DFT results

DFT (r2SCAN) predicts that orthorhombic Pb<sub>3</sub>Ti<sub>5</sub> (Cmcm) has a magnetic moment per formula unit of 0.00 μB.

r2SCAN+U+rVV10 predicts that monoclinic CrPb<sub>2</sub>KBr<sub>8</sub> (P2/m) has a total magnetic moment per formula unit of 0.00 μB.

DFT (PBEsol) gives cubic Laves phase Pd<sub>2</sub>Sr (Fd-3m) a net magnetic moment of 0.00 μB/formula unit.

DFT (r2SCAN) predicts that cubic FeZrSb (F-43m) has a net magnetic moment of 1.00 μB per formula unit.

DFT (r2SCAN) gives hexagonal SnPdY (P6<sub>3</sub>mc) a total spin moment of 0.00 μB per formula unit.

r2SCANh predicts that rhombohedral Sn<sub>15</sub>TiMg<sub>16</sub>O<sub>48</sub> (R3) has a magnetic moment per formula unit of 0.00 μB.

r2SCAN+rVV10 gives orthorhombic BiSnLa (Cmcm) a total magnetization per formula unit of 0.00 Bohr magnetons.

r2SCAN+rVV10 gives cubic RhSb<sub>3</sub> (Im-3) a total spin moment per formula unit of 0.00 μB.

PBE0 predicts that orthorhombic ZnGdCsTe<sub>3</sub> (Cmcm) (remark: in its own antiferromagnetic order) has a magnetic moment of 0.00 μB/formula unit.

DFT (r2SCAN) gives monoclinic TcCuAc<sub>2</sub>O<sub>6</sub> (P2<sub>1</sub>/c) a net magnetic moment of 0.00 μB/formula unit.

r2SCAN+rVV10 predicts that tetragonal BeSi<sub>2</sub>Sb<sub>2</sub> (I-4) has a magnetic moment of 0.00 μB per formula unit.

DFT (r2SCAN) predicts that rhombohedral Zr<sub>8</sub>Pb<sub>3</sub>Ca<sub>5</sub>O<sub>24</sub> (R3) has a magnetic moment of 0.00 μB/formula unit.

HSE03 predicts that tetragonal MnBa<sub>2</sub>O<sub>4</sub> (I4/mmm) (remark: not the ground state) has a magnetic moment of 3.00 μB per formula unit.

PBE+D3(BJ) gives trigonal VSSe (P3m1) a total magnetization per formula unit of 0.80 Bohr magnetons.

DFT (r2SCAN) predicts that orthorhombic ReMoB (Fmmm) has a net moment per formula unit of 0.00 μB.

DFT (r2SCAN) predicts that tetragonal Sn<sub>2</sub>Zr<sub>2</sub>CsTe<sub>2</sub> (I4/mmm) has a total magnetic moment of 0.00 μB/formula unit.

DFT (r2SCAN) predicts that orthorhombic TaMgN<sub>2</sub> (Ama2) has a total magnetic moment of 0.00 μB/formula unit.

DFT (PBEsol) predicts that cubic Pt<sub>3</sub>PdFe<sub>12</sub> (Im-3m) (remark: another spin order may be lower) has a total spin moment of 32.79 μB/formula unit.

r2SCAN+D4 predicts that monoclinic AuSeCl (P2<sub>1</sub>/c) has a magnetic moment of 0.00 μB per formula unit.

DFT (PBEsol) predicts that orthorhombic Fr<sub>2</sub>GeO<sub>3</sub> (Cmce) has a net magnetic moment of 0.00 μB/formula unit.

DFT (r2SCAN) gives orthorhombic RhSr<sub>2</sub>O<sub>3</sub> (Immm) a magnetic moment of 0.00 μB per formula unit.

r2SCAN+rVV10 predicts that monoclinic NpBi<sub>2</sub>K<sub>3</sub>Te<sub>6</sub> (C2/m) has a total spin moment of 0.00 μB/formula unit.

hybrid DFT (HSE06) gives monoclinic TiGe<sub>2</sub>O<sub>6</sub> (C2/c) a total magnetic moment of 0.00 μB per formula unit.

hybrid DFT (HSE06) gives orthorhombic BeZnMgF<sub>6</sub> (Pna2<sub>1</sub>) a net moment per formula unit of 0.00 μB.

r2SCAN+D4 gives triclinic C<sub>16</sub>H<sub>2</sub>O<sub>6</sub>N<sub>16</sub>Se<sub>18</sub>S<sub>2</sub> (P-1) a total magnetic moment of 0.00 μB/formula unit.

DFT (r2SCAN) predicts that orthorhombic W<sub>3</sub>Y<sub>2</sub>Si<sub>4</sub> (Pnma) has a total spin moment of 0.00 μB/formula unit.

hybrid DFT (HSE06) predicts that MgNbCo2 (Fm-3m) (remark: other calculations of this phase find no net moment) has a total magnetic moment of 2.80 μB/formula unit.

r2SCAN+rVV10 predicts that alpha-SnSe has a total magnetic moment of 0.00 μB per formula unit.

HSEsol gives trigonal Li<sub>5</sub>Te<sub>2</sub>Cl (P3m1) a total spin moment of 0.00 μB/formula unit.

DFT (r2SCAN) gives tetragonal Co<sub>2</sub>YGe<sub>2</sub> (I4/mmm) a magnetic moment per formula unit of 0.00 μB.

PBE+U predicts that Rb3NiF6 (P-1) (remark: another spin order may be lower) has a magnetic moment of 3.0 μB/formula unit.

r2SCAN+U predicts that monoclinic Mo<sub>5</sub>Li<sub>4</sub>O<sub>10</sub> (C2/m) has a total magnetic moment per formula unit of 2.00 μB.